AlGaPAs (C2) was studied in DFT-PBEsol, where its cell volume V (32 atoms) equals 688.2 Å³.